Simulation summary

[r²SCAN+rVV10] Ho2Mg (space group I4/mmm): unit cell volume (Z = 2) = 170.0 Å³
[Stillinger-Weber (force field)] HgZnSe2 (space group R3m): unit cell volume (hexagonal axes) = 303.3 Å³, number of atoms in the cell = 12
[rVV10] Pb4AtI7 (space group Cm): unit cell volume = 1035 Å³, number of formula units Z = 2
[r2SCAN] rhombohedral MgCd5Te6 (space group #146): unit cell volume (hexagonal axes, Z = 3) = 1261 Å³
[PBE] orthorhombic ZrVMn (space group #74): unit cell volume = 185.2 Å³, number of formula units Z = 4
[PBEsol] trigonal LaTaN2O (space group #154): unit cell volume (Z = 3) = 196.4 Å³
[r2SCAN] monoclinic Lu2IrGe2 (space group #12): unit cell volume = 390.6 Å³, number of formula units Z = 4
[r2SCAN] rhombohedral Co2PdNi2 (space group #166): unit cell volume (hexagonal axes) = 174.7 Å³, number of formula units Z = 3, volume per atom = 11.65 Å³
[r2SCAN] YbO (space group Fm-3m): unit cell volume (8 atoms) = 108.6 Å³, volume per atom = 13.57 Å³
[PBEsol] trigonal YHfRuO6 (space group #163): unit cell volume = 228.6 Å³, number of atoms in the cell = 18
[r2SCAN] tetragonal UOsGa5 (space group #123): unit cell volume = 127.2 Å³, number of atoms in the cell = 7, volume per atom = 18.17 Å³
[PBEsol] cubic Au2Ga (space group #225): unit cell volume (12 atoms) = 223.4 Å³, volume per atom = 18.62 Å³